First-principles data

r2SCAN run on rubidium perrhenate (I4₁/a, #88), neutral Rb monovacancy, Rb-rich limit finished: ΔE_f without atomic relaxation = 6.92 eV, ΔM_tot = 1 μB
r2SCAN+rVV10 with HSE06 band edges run on rhombohedral Ca₂AsI (10-14) grown on cubic GaSb (110) finished: ΔE_v (Ca₂AsI relative to GaSb) = -0.87 eV, ΔE_c (Ca₂AsI relative to GaSb) = 0.62 eV
r2SCAN run on Sc3ZrO (Cm) finished: minimum scandium–oxygen bond distance d_min = 2.19 Å, minimum zirconium–oxygen bond distance d_min = 2.29 Å, Zr–Zr nearest-neighbor distance = 3.15 Å
r2SCAN run on Zn₂SnSiAs₄ (I-4, #82), (001)-oriented surface, terminated by a half-occupied layer of ZnSn, with 2 As beneath finished: average surface formation energy = 0.87 J/m^2, energy of the lowest unoccupied surface state below the CBM = 0.20 eV, azimuthally averaged mean surface stress (tensile > 0) = 1.5 N/m